First-principles data

1. Ge2 Sc6 Se3 Si1 (space group C2/m, #12): r2SCAN interband ε2 (3 eV) 10, interband ε2 (5 eV) 7.8
2. Au1 W5 (space group Cmmm, #65), lattice parameters set to Ta5Au values: r2SCAN mean distance to the nearest neighbour 2.804 Å, mean distance from the W site to its first shell of neighbours 3.008 Å
3. (100)-oriented C15 NbBe2 surface, 2 Be termination above Nb and, on the other side, Nb termination above 2 Be: r2SCAN mean surface energy 2.70 J/m², mean tensile surface stress averaged over directions 2.3 N/m
4. Hf1 Mn1 Rh1 Ti1 (space group P4mm, #99): r2SCAN states at the Fermi level per eV per atom of its element (Hf 5d) 0.14, states at the Fermi level per eV per atom of its element (Ti 3d) 0.17, states at the Fermi level per eV per atom of its element (Mn 3d) 0.12, states at the Fermi level per eV per atom of its element (Rh 4d) 0.19
5. As1 Be2 P3 Si2 (space group C2, #5), vanadium substitutional on Be: r²SCAN with HSE06 band edges (remark: further charges may be stable) transition level above valence band (+1/0) 1.21 eV, transition level below conduction band (+1/0) 0.47 eV
6. Cu5 Rh1 Zn2 (space group Pbam, #55): r2SCAN interband ε2 (3 eV) 9.2, interband ε2 (5 eV) 7.0
7. zinc blende BN, vacancy-mediated Be diffusion on the B sublattice, 4- charge state: r2SCAN (remark: The guest and the vacancy have formal charges of one sign, so they may repel, and be kept together only by the definition) migration barrier (in all three dimensions) 3.52 eV, top of the highest hop in which the guest moves 2.48 eV
8. Sr2 Zn7 (space group R-3m, #166): r2SCAN (remark: metallic, and in good metals electrons carry most of the heat) bulk over shear modulus 1.97, longitudinal sound speed 3.93 km/s, transverse sound speed 2.16 km/s, mean sound speed 2.41 km/s, Debye temperature 267 K, minimum lattice thermal conductivity 0.63 W/(m K)
9. Hf1 N1 Ta1 (space group P4/nmm, #129): HSE06 computed band gap 0.00 eV
10. Ag3 Ba2 P1 (space group Pmm2, #25): r2SCAN volume 28.2 Å³ per atom
11. (10-11)-oriented Si2 Y1 surface (space group P6/mmm, #191), d_slab = 15.7 Å: HSE06 work function 4.06 eV [experiment: Si2 Y1 (phase not stated): work function 3.48 eV (thermionic emission)]
12. Zn2SnF6 (space group P-31m): r2SCAN distance to the next valence band 1.83 eV